DFT results

tetragonal iron cobalt silicide (Fe2CoSi) [P4/nmm] / DFT-r2SCAN / unit cell volume (Z = 2) 87.12 Å³ / volume per atom 10.89 Å³
NaLaBiI [P4/mmm] / DFT (LDA) / unit cell volume (Z = 1) 133.3 Å³
triclinic aluminum gallium arsenide (AlGaAs2) [P1] / DFT (LDA) / unit cell volume (8 atoms) 178.8 Å³
monoclinic W3Ta intermetallic [P2/m] / PET-MAD-S 1.6 (machine-learned potential) / unit cell volume (4 atoms) 65.54 Å³
HgPtF6 [R-3] / AM05 / unit cell volume (hexagonal axes) 356.2 Å³ / number of formula units Z 3
Rb2TaNbS6 [Imm2] / DFT-PBEsol (remark: doubtful: the cells may differ in a second way, such as a distortion that only some of them made, so their differences needn't come from the stated change) / unit cell volume (20 atoms) 519.6 Å³
rhombohedral MgGeN2 [R3m] / DFT-PBEsol / unit cell volume (hexagonal axes, Z = 3) 143.6 Å³
HfTiSiGe [Pm] / DFT-PBEsol / unit cell volume 129.7 Å³ / number of formula units Z 2
orthorhombic magnesium copper oxide (MgCuO2) [Pmn21] / SevenNet-0 (machine-learned potential) / unit cell volume (8 atoms) 96.02 Å³
cubic cobalt zirconium silicide (Co2ZrSi) [Fm-3m] / DFT-r2SCAN / unit cell volume (Z = 4) 211.7 Å³
trigonal NaHgB2C2 [P-3m1] / rVV10 / unit cell volume 70.64 Å³ / number of atoms in the cell 6
cubic ScN / DFT-PBEsol / unit cell volume (8 atoms) 89.07 Å³
CePt4In [F-43m] / DFT-r2SCAN / unit cell volume 442.8 Å³ / number of atoms in the cell 24
LaPtSn [P-6m2] / MS-PBEl / unit cell volume (Z = 1) 73.89 Å³ / volume per atom 24.63 Å³
PdNiAlBi [Pmn21] / DFT-PBE / unit cell volume 140.2 Å³ / number of formula units Z 2
cubic IrNiCuAl intermetallic [F-43m] / DFT-PBEsol / unit cell volume 196.3 Å³ / number of atoms in the cell 16